Computed values

We ran LDA on MgHgZnSSe2 (Cc) (remark: doubtful: it includes the strain energy of another functional's geometry) and found that its E_mix (ref. Mg2ZnSSe2 and Hg2ZnSSe2, both Imm2) is 0.435 meV per atom.